Computed values

We ran DFT-r2SCAN on cubic ScMo [Pm-3m] and found that its ΔH<sub>f</sub> is 0.43 eV per atom. When tetragonal NiInIO<sub>6</sub> [P4<sub>2</sub>nm] is calculated with DFT-r2SCAN, the Curie–Weiss temperature is -34 K. We ran DFT-r2SCAN on tetragonal Zr<sub>5</sub>VAu<sub>2</sub> [P-4m2] and found that its volume is 20.0 Å3/atom. When FeSn2 [I4/mcm] is calculated with DFT-PBEsol, the intrinsic resistivity at 300 K is 35.0 μΩ·cm. When monoclinic Pm(SeO<sub>3</sub>)F [P2<sub>1</sub>/m] is calculated with DFT-r2SCAN, the electron density-of-states effective mass is 2.8 mₑ, the conduction-band effective DOS at 300 K is 1.2e+20 cm^-3, the energy distance from the lowest conduction band to the next is 0.72 eV, the hole effective mass is 2.2 mₑ, the hole DOS effective mass is 3.6 mₑ and the N<sub>V</sub> (300 K) is 1.7e+20 cm^-3. When orthorhombic BaLuAgTe<sub>3</sub> [Cmcm] is calculated with r²SCAN+rVV10, the energy above the ground-state hull is 0.0 meV per atom, the cohesive energy of the solid is 4.34 eV per atom, the volumetric mass density is 7.10 g/cm^3 and the formation energy per atom including spin-orbit coupling is -1.413 eV per atom. We ran DFT-r2SCAN on monoclinic Fe<sub>3</sub>Ni<sub>6</sub>Cu [P2<sub>1</sub>/m] and found that its J<sub>s</sub> is 1.40 T and its DOS spin polarization at E<sub>F</sub> is -53 %. We ran DFT-r2SCAN on Mn4As3P [Pmm2] and found that its partial DOS of Mn 3d states at E<sub>F</sub> per eV and Mn atom is 0.45, its partial DOS of As 4s states at E<sub>F</sub> per eV and As atom is 0.026, its partial DOS of As 4p states at E<sub>F</sub> per eV and As atom is 0.29 and its partial DOS of P 3p states at E<sub>F</sub> per eV and P atom is 0.32. When holes in the valence band of orthorhombic CsBePO<sub>4</sub> [Pnma] is calculated with r²SCAN+SOC, the Seebeck coefficient S at T = 600 K and doping concentration 1e+18 cm⁻³ is 714 μV K⁻¹, the Seebeck coefficient S at T = 600 K and doping concentration 1e+19 cm⁻³ is 516 μV K⁻¹, the Seebeck coefficient S at T = 600 K and doping concentration 1e+20 cm⁻³ is 318 μV K⁻¹ and the Seebeck coefficient S at T = 600 K and doping concentration 1e+21 cm⁻³ is 125 μV K⁻¹. We ran DFT-r2SCAN on triclinic Cu<sub>6</sub>MnHfSb<sub>6</sub>F<sub>42</sub> [P-1] and found that its ΔH<sub>f</sub> is -2.39 eV per atom. When orthorhombic TiCu<sub>3</sub>Ag [Pnma] (NM calculation) is calculated with DFT-r2SCAN, the volume is 13.5 Å3/atom. When BaSrInWO6 [C2/c, No. 15] is calculated with r²SCAN+U shifted to the HSE06 gap, the calculated optical absorption onset relative to E<sub>g</sub> is 1.39 eV, the direct absorption edge (α = 10 μm⁻¹) is 4.50 eV, the α<sub>dir</sub>(589 nm) is 0.23 per μm and the photovoltaic efficiency limit of a 0.5 μm film from direct optical transitions is 7.8 %. When monoclinic Cu<sub>2</sub>P<sub>7</sub> [C2/m] is calculated with r²SCAN+SOC (remark: The undoped crystal's own electrons and holes change the coefficient by 10 μV/K or more up to 10¹⁸ per cm³ at 900 K, and the second set's often at heavier doping and lower temperature too. Those values hang on the gap, and on giving electrons and holes the same relaxation time. r2SCAN usually makes a gap too narrow), the intrinsic σ/τ along the most conductive axis at 600 K is 0.0024 ×10¹⁸ per Ω m s, the intrinsic σ/τ along the most conductive axis at 900 K is 0.061 ×10¹⁸ per Ω m s, the second-largest eigenvalue of the σ/τ tensor at zero doping and 600 K is 0.0022 ×10¹⁸ per Ω m s, the second-largest eigenvalue of the σ/τ tensor at zero doping and 900 K is 0.052 ×10¹⁸ per Ω m s, the lowest principal conductivity over scattering time at 600 K without doping is 0.0012 ×10¹⁸ per Ω m s and the lowest principal conductivity over scattering time at 900 K without doping is 0.030 ×10¹⁸ per Ω m s. We ran DFT-r2SCAN on tetragonal Zn<sub>2</sub>SnSiN<sub>4</sub> [I-4] (300 K) and found that its κ<sub>L</sub> along a in a single 100 nm grain is 13 W m⁻¹ K⁻¹, its lattice thermal conductivity along the b axis within a single 100 nm grain is 13 W m⁻¹ K⁻¹ and its grain-interior phonon thermal conductivity parallel to c at 100 nm grain size is 12 W m⁻¹ K⁻¹. When Ni6Zn2N [Fm-3m] is calculated with DFT-PBEsol, the polycrystalline Poisson's ratio ν (Hill average) is 0.356, the polycrystalline longitudinal sound velocity is 5.830 km/s, the aggregate shear-wave velocity V<sub>S</sub> is 2.754 km/s and the Debye characteristic temperature from elastic data is 422.7 K. When trigonal Si<sub>3</sub>C [P3m1] (under 3 GPa) is calculated with WC, the density of states within about 0.4 eV of the Fermi energy is 0.203 states/eV per atom. We ran DFT-r2SCAN on orthorhombic Ca<sub>2</sub>GaN [Cmcm] and found that its ΔH<sub>f</sub> is -0.77 eV per atom. When orthorhombic Ca<sub>2</sub>Ag<sub>5</sub>Ga<sub>5</sub> [Pmmm] is calculated with DFT-r2SCAN, the partial DOS of Ca 3d states at E<sub>F</sub> per eV and Ca atom is 0.38, the partial DOS of Ag 4d states at E<sub>F</sub> per eV and Ag atom is 0.053, the partial DOS of Ga 4s states at E<sub>F</sub> per eV and Ga atom is 0.060 and the partial DOS of Ga 4p states at E<sub>F</sub> per eV and Ga atom is 0.36. We ran DFT-r2SCAN on hexagonal Ti<sub>5</sub>AuSb<sub>3</sub> [P6<sub>3</sub>/mcm] and found that its ε″ (interband, 3 eV) is 11 and its ε″ (interband, 5 eV) is 11. When P21/c MoO2(100) on R-3 CaPtF6(01-12) is calculated with r²SCAN+rVV10 with HSE06 band edges (remark: this method failed a lab check: a barrier's change between two metals on one substrate), the n-type Schottky barrier height is 1.54 eV and the p-type Schottky barrier height is 3.10 eV. When holes in skutterudite CeFe4P12 is calculated with r²SCAN+SOC (remark: The undoped crystal's own electrons and holes change the coefficient by 10 μV/K or more up to 10¹⁹ per cm³ at 600 K and up to 10²⁰ at 900 K, and the second set's often at heavier doping and lower temperature too. Those values hang on the gap, and on giving electrons and holes the same relaxation time. r2SCAN usually makes a gap too narrow), the Seebeck coefficient S at T = 900 K and doping concentration 1e+18 cm⁻³ is 309 μV K⁻¹, the Seebeck coefficient S at T = 900 K and doping concentration 1e+19 cm⁻³ is 304 μV K⁻¹, the Seebeck coefficient S at T = 900 K and doping concentration 1e+20 cm⁻³ is 255 μV K⁻¹ and the Seebeck coefficient S at T = 900 K and doping concentration 1e+21 cm⁻³ is 107 μV K⁻¹. We ran DFT-r2SCAN on Ge at infinite dilution in η2-CuAl (remark: it replaces Al) and found that its solution enthalpy at the solid solubility limit is 0.65 eV and its solute relaxation volume is 1.2 Å³ per solute atom. We ran DFT-r2SCAN on the (11-1) surface of Ba3MoO6 [C2/m] (ending in O over Ba, from the bulk band edges) and found that its surface electron affinity is 1.62 eV. When orthorhombic ScInGe [Cmcm] is calculated with DFT-r2SCAN, the mean Bader atomic volume of scandium is 12.5 Å3, the mean Bader atomic volume of indium is 22.8 Å3 and the mean Bader atomic volume of germanium is 27.1 Å3.